## Na2MgSnBr6 in R3
r²SCAN+rVV10 results
average volume per atom: 29.1 Å3/atom

## AcGaTiO5 in No. 15
r²SCAN results
m_e* (DOS): 1.7 m0
effective density of states at the conduction band edge at room temperature: 5.6e+19 cm⁻³
energy separation to the next conduction band: 0.11 eV
effective mass of holes: 3.0 m0
valence band DOS mass: 6.1 m0
effective density of states at the valence band edge at room temperature: 3.8e+20 cm⁻³

## BaCdAsF in No. 129
r²SCAN with spin–orbit coupling results
intrinsic Seebeck coefficient at 600 K with DOS scattering: -932 uV/K
intrinsic Seebeck coefficient at 900 K with DOS scattering: -641 uV/K

## Zr2CoNiSb2 in No. 122
r²SCAN results
theoretical band gap: 0.00 eV

## NiPtCu in P4/nmm
r²SCAN with spin–orbit coupling results
Ni orbital moment for magnetization along the c axis: 0.041 μB

## AlSe in No. 166
G0W0@r²SCAN (with r²SCAN's spin-orbit coupling added) results
theoretical lowest direct G₀W₀ quasiparticle gap including SOC: 3.45 eV
theoretical E_g,dir − E_g (G0W0+SOC): 1.28 eV

## Pr3IrO7 in No. 63
r²SCAN results
average volume per atom: 14.2 Å3/atom

## Ba7Hf4O13(O2)2 in No. 14
r²SCAN+rVV10 results
crystal density: 7.31 g/cm³
signed distance to the hull of all other phases (positive above): 31 meV per atom
crystal binding energy relative to isolated atoms: 6.54 eV atom⁻¹

## ScAuZn2 in No. 225
r²SCAN results
Im ε_inter at ħω = 3 eV: 7.9
Im ε_inter at ħω = 5 eV: 14

## Pb2CrF7(0 1 1) slab in No. 14, F-terminated, with F, F, Cr, F, Pb and F beneath
r²SCAN+U results
surface relaxation Δz of the outer F atoms (relative to the slab center, outward positive): -0.32 Å

## cubic Rb2TeI6, holes
r²SCAN with spin–orbit coupling results
remark: The undoped crystal's own electrons and holes change the coefficient by 10 μV/K or more up to 10¹⁸ per cm³ at 900 K, and the second set's often at heavier doping and lower temperature too. Those values hang on the gap, and on giving electrons and holes the same relaxation time. r2SCAN usually makes a gap too narrow. HSE06 gives these bands a gap of 1.51 eV
(PF/τ)_max (300 K): 18 ×10¹⁰ W/(m K² s)
(PF/τ)_max (600 K): 28 ×10¹⁰ W/(m K² s)
(PF/τ)_max (900 K): 30 ×10¹⁰ W/(m K² s)

## Ni2CuAl in P4/mmm
r²SCAN results
shear modulus of elasticity: 91.0 GPa
modulus of elasticity in tension: 235 GPa
Poisson's ratio σ: 0.29
crystal density: 7.71 g/cm³
modulus of hydrostatic compression: 189 GPa
elastic anisotropy index Aᵁ: 1.6